{"formula": "TaCr₂O₆", "sg": "P2₁, monoclinic", "xc": "HSE06+D3", "unit cell volume [Å³]": 182.9, "number of atoms in the cell": 18, "volume per atom [Å³]": 10.16}
{"formula": "Bi₂O₉S₂", "sg": "C2, monoclinic", "xc": "PBE", "unit cell volume (Z = 2) [Å³]": 441.2}
{"formula": "Y3PbC", "sg": "Pm-3m", "xc": "LDA", "cell volume V [Å³]": 111.4, "number of atoms in the cell": 5}
{"formula": "Al₆Ni₂RhPt₃", "sg": "I4mm, tetragonal", "xc": "SevenNet-0 (machine-learned potential)", "cell volume (24 atoms) [Å³]": 330.3}
{"formula": "AlGaPN", "sg": "Pmm2, orthorhombic", "xc": "PBEsol", "conventional cell volume (Z = 1) [Å³]": 60.30}
{"formula": "NiMg", "sg": "P4/mmm, tetragonal", "xc": "HSEsol", "volume of the unit cell (2 atoms) [Å³]": 26.66}
{"formula": "SnBa₂O₄", "sg": "Fddd, orthorhombic", "xc": "r2SCAN", "cell volume V [Å³]": 1131, "number of formula units Z": 8, "volume per atom [Å³]": 20.20}
{"formula": "PdLaSi₂", "sg": "Cmcm, orthorhombic", "xc": "r2SCAN", "unit cell volume [Å³]": 315.1, "number of formula units Z": 4, "volume per atom [Å³]": 19.69}
{"formula": "VMoSi", "sg": "P4/nmm, tetragonal", "xc": "MACE-MPA-0 (machine-learned potential)", "cell volume V (Z = 2) [Å³]": 80.38}
{"formula": "TiCaSi₂Se₆", "sg": "R3, rhombohedral", "xc": "r2SCAN", "cell volume V (hexagonal axes) [Å³]": 777.3, "number of atoms in the cell": 30}
{"formula": "BiLa₂NaSe₂", "sg": "P-3m1, trigonal", "xc": "rev-vdW-DF2", "unit cell volume [Å³]": 369.6, "number of atoms in the cell": 12}
{"formula": "SrAs", "sg": "P-62m, hexagonal", "xc": "r2SCAN+rVV10", "conventional cell volume (Z = 6) [Å³]": 366.4}